formula	space group	method	result
Gd11Y5O24	C2	r²SCAN	shear modulus 60.6 GPa; Young's modulus 159 GPa; Poisson ratio 0.31; density 6.86 g/cm³; hydrostatic bulk modulus 143 GPa; universal anisotropy index 0.11
Sr6Si2O	P21/c	r²SCAN	shear modulus 20.0 GPa; Young's modulus 48.7 GPa; Poisson ratio 0.22; density 3.50 g/cm³; hydrostatic bulk modulus 28.1 GPa; universal anisotropy index 0.51
Ga16Al15Si2As31	P1	r²SCAN	shear modulus 47 GPa; Young's modulus 116 GPa
CuAu6Al	I4/mmm	r²SCAN	shear modulus 27.7 GPa; Young's modulus 78.4 GPa; Poisson ratio 0.41; density 16.2 g/cm³; hydrostatic bulk modulus 151 GPa; universal anisotropy index 0.76
MgHfZr	P4/nmm	r²SCAN	shear modulus 37.9 GPa; Young's modulus 96.7 GPa; Poisson ratio 0.28; density 7.20 g/cm³; hydrostatic bulk modulus 71.5 GPa; universal anisotropy index 1.2
Li4Ga3Si3O12Br sodalite	-	r²SCAN	shear modulus 31.4 GPa; Young's modulus 80.0 GPa; Poisson ratio 0.27; density 3.15 g/cm³; hydrostatic bulk modulus 59.1 GPa; universal anisotropy index 0.46
Ba2PdPt3	R-3m	r²SCAN	shear modulus 38.1 GPa; Young's modulus 102 GPa; Poisson ratio 0.34; density 12.6 g/cm³; hydrostatic bulk modulus 106 GPa; universal anisotropy index 0.22
Sc2CuAg	P4/mmm	r²SCAN	shear modulus 37.8 GPa; Young's modulus 99.8 GPa; Poisson ratio 0.32; density 5.89 g/cm³; hydrostatic bulk modulus 92.0 GPa; universal anisotropy index 0.52